Computed values

Calculations on Al3 Br1 Ge3 Na4 O12 (No. 218) with DFT-r2SCAN yield an elastic shear modulus of 25.0 GPa, a Young's modulus (Y) of 65.3 GPa, a Poisson ratio of 0.31, a crystal density of 2.93 g/cm3, a bulk modulus under hydrostatic loading of 56.6 GPa and a universal anisotropic index of 0.37.
With r2SCAN+U, we obtain for Ba2 Br6 Fe4 O10 Pb1 Sr4 (No. 115) an elastic shear modulus of 21 GPa and a Young's modulus (Y) of 53 GPa.
With DFT-r2SCAN, we obtain for Ni1 Pr3 Te1 (No. 63) an elastic shear modulus of 16 GPa and a Young's modulus (Y) of 43 GPa.
Calculations on In3 Pd1 Rh2 Y3 (No. 189) with DFT-r2SCAN yield an elastic shear modulus of 32.1 GPa, a Young's modulus (Y) of 87.1 GPa, a Poisson ratio of 0.36, a crystal density of 8.00 g/cm3, a bulk modulus under hydrostatic loading of 103 GPa and a universal anisotropic index of 0.71.
Calculations on Pd13Te2 (P-1) with DFT-r2SCAN yield an elastic shear modulus of 30 GPa and a Young's modulus (Y) of 85 GPa.
Calculations on Cd5 S1 Se4 (No. 44) with r2SCAN+rVV10 yield an elastic shear modulus of 15 GPa and a Young's modulus (Y) of 41 GPa.
Calculations on Rb2 S5 Si2 (No. 15) with r2SCAN+rVV10 yield an elastic shear modulus of 8.3 GPa, a Young's modulus (Y) of 21.7 GPa, a Poisson ratio of 0.30, a crystal density of 2.62 g/cm3, a bulk modulus under hydrostatic loading of 17.3 GPa and a universal anisotropic index of 0.51.
Calculations on Hf2 P1 S2 (No. 166) with r2SCAN+rVV10 yield an elastic shear modulus of 33.7 GPa, a Young's modulus (Y) of 83.5 GPa, a Poisson ratio of 0.24, a crystal density of 7.36 g/cm3, a bulk modulus under hydrostatic loading of 44.4 GPa and a universal anisotropic index of 3.8.
Calculations on Ba1 Na2 S4 Sn1 (No. 121) with DFT-r2SCAN yield an elastic shear modulus of 13 GPa and a Young's modulus (Y) of 34 GPa.
With r2SCAN+U, we obtain for Zn2MnSbO6 (P1) an elastic shear modulus of 76.9 GPa, a Young's modulus (Y) of 202 GPa, a Poisson ratio of 0.31, a crystal density of 6.25 g/cm3, a bulk modulus under hydrostatic loading of 170 GPa and a universal anisotropic index of 0.35.
With DFT-r2SCAN, we obtain for Al5 Au3 Ca2 (No. 36) an elastic shear modulus of 39.7 GPa, a Young's modulus (Y) of 103 GPa, a Poisson ratio of 0.30, a crystal density of 6.96 g/cm3, a bulk modulus under hydrostatic loading of 85.9 GPa and a universal anisotropic index of 0.39.
With DFT-r2SCAN, we obtain for Cr3 Fe1 P4 (No. 6) an elastic shear modulus of 100 GPa, a Young's modulus (Y) of 232 GPa, a Poisson ratio of 0.16, a crystal density of 5.34 g/cm3, a bulk modulus under hydrostatic loading of 112 GPa and a universal anisotropic index of 0.50.
With DFT-r2SCAN, we obtain for As2 Ga1 Ni7 (No. 139) an elastic shear modulus of 68.8 GPa, a Young's modulus (Y) of 183 GPa, a Poisson ratio of 0.33, a crystal density of 8.50 g/cm3, a bulk modulus under hydrostatic loading of 181 GPa and a universal anisotropic index of 0.99.
With r2SCAN+rVV10, we obtain for Ir4 Li3 Mo2 Os2 Ta1 (No. 71) an elastic shear modulus of 118 GPa and a Young's modulus (Y) of 307 GPa.
With r2SCAN+U, we obtain for Co3 Mn3 O16 Ti2 (No. 8) an elastic shear modulus of 80.5 GPa, a Young's modulus (Y) of 205 GPa, a Poisson ratio of 0.28, a crystal density of 4.71 g/cm3, a bulk modulus under hydrostatic loading of 151 GPa and a universal anisotropic index of 0.19.
With DFT-r2SCAN, we obtain for Eu2Pb (Pnma) an elastic shear modulus of 15.5 GPa, a Young's modulus (Y) of 38.5 GPa, a Poisson ratio of 0.24, a crystal density of 8.29 g/cm3, a bulk modulus under hydrostatic loading of 20.1 GPa and a universal anisotropic index of 1.9.
With DFT-r2SCAN, we obtain for MnTiS3 (R-3) an elastic shear modulus of 40.3 GPa, a Young's modulus (Y) of 103 GPa, a Poisson ratio of 0.28, a crystal density of 3.57 g/cm3, a bulk modulus under hydrostatic loading of 78.6 GPa and a universal anisotropic index of 0.06.
With DFT-r2SCAN, we obtain for S2 Sc3 Se1 (No. 71) an elastic shear modulus of 54.2 GPa, a Young's modulus (Y) of 138 GPa, a Poisson ratio of 0.27, a crystal density of 4.14 g/cm3, a bulk modulus under hydrostatic loading of 99.1 GPa and a universal anisotropic index of 1.5.
Calculations on Ca5Au4Bi (P4/mmm) with DFT-r2SCAN yield an elastic shear modulus of 19.3 GPa, a Young's modulus (Y) of 51.5 GPa, a Poisson ratio of 0.34, a crystal density of 8.01 g/cm3, a bulk modulus under hydrostatic loading of 52.1 GPa and a universal anisotropic index of 0.15.
With DFT-r2SCAN, we obtain for Sm2Ni2In (Cmmm) an elastic shear modulus of 34.5 GPa, a Young's modulus (Y) of 90.2 GPa, a Poisson ratio of 0.31, a crystal density of 8.34 g/cm3, a bulk modulus under hydrostatic loading of 78.7 GPa and a universal anisotropic index of 0.76.
With r2SCAN+rVV10, we obtain for tantalum ditelluride (TaTe2) (No. 160) an elastic shear modulus of 25.2 GPa, a Young's modulus (Y) of 61.3 GPa, a Poisson ratio of 0.22, a crystal density of 8.75 g/cm3, a bulk modulus under hydrostatic loading of 29.6 GPa and a universal anisotropic index of 2.3. As measured, TaTe2 (phase not stated) has a density of 9.4 g/cm³ (monoclinic).
Calculations on Al3 Ge2 Ni1 Sc3 (No. 189) with DFT-r2SCAN yield an elastic shear modulus of 78.1 GPa, a Young's modulus (Y) of 189 GPa, a Poisson ratio of 0.21, a crystal density of 4.60 g/cm3, a bulk modulus under hydrostatic loading of 108 GPa and a universal anisotropic index of 0.25.
Calculations on LTO Nd2NiO4 with r2SCAN+U yield an elastic shear modulus of 75 GPa and a Young's modulus (Y) of 193 GPa.
With DFT-r2SCAN, we obtain for Ga4 Pt3 Ti1 Y2 (No. 115) an elastic shear modulus of 26.6 GPa, a Young's modulus (Y) of 74.6 GPa, a Poisson ratio of 0.40, a crystal density of 9.78 g/cm3, a bulk modulus under hydrostatic loading of 124 GPa and a universal anisotropic index of 1.3.
With r2SCAN+rVV10, we obtain for C12H11N3O5 (P21) an elastic shear modulus of 5.7 GPa, a Young's modulus (Y) of 15.1 GPa, a Poisson ratio of 0.34, a crystal density of 1.60 g/cm3, a bulk modulus under hydrostatic loading of 13.9 GPa and a universal anisotropic index of 9.1.
Calculations on In2 S5 Sn2 (No. 12) with r2SCAN+rVV10 yield an elastic shear modulus of 18.7 GPa, a Young's modulus (Y) of 47.9 GPa, a Poisson ratio of 0.28, a crystal density of 4.62 g/cm3, a bulk modulus under hydrostatic loading of 31.1 GPa and a universal anisotropic index of 1.2.
Calculations on Cu2 Fe1 Ni4 (No. 12) with DFT-r2SCAN yield an elastic shear modulus of 79.9 GPa, a Young's modulus (Y) of 211 GPa, a Poisson ratio of 0.32, a crystal density of 9.05 g/cm3, a bulk modulus under hydrostatic loading of 195 GPa and a universal anisotropic index of 1.5.
Calculations on Y2CoB10 (Pbam) with DFT-r2SCAN yield an elastic shear modulus of 128 GPa, a Young's modulus (Y) of 316 GPa, a Poisson ratio of 0.23, a crystal density of 4.53 g/cm3, a bulk modulus under hydrostatic loading of 194 GPa and a universal anisotropic index of 1.2.
With DFT-r2SCAN, we obtain for Al2 Cu1 Ga1 Ni2 (No. 164) an elastic shear modulus of 70 GPa and a Young's modulus (Y) of 183 GPa.
Calculations on O1 Sc1 Zr3 (No. 221) with DFT-r2SCAN yield an elastic shear modulus of 61 GPa and a Young's modulus (Y) of 158 GPa.
With DFT-PBEsol, we obtain for S1 V5 W4 (No. 63) an elastic shear modulus of 110 GPa and a Young's modulus (Y) of 287 GPa.
With DFT-r2SCAN, we obtain for stannite CZGS an elastic shear modulus of 37.1 GPa, a Young's modulus (Y) of 97.0 GPa, a Poisson ratio of 0.31, a crystal density of 4.41 g/cm3, a bulk modulus under hydrostatic loading of 83.4 GPa and a universal anisotropic index of 0.84. Experimentally, it has a density of 4.354 g/cm³ (stannite, 300 K, X-ray).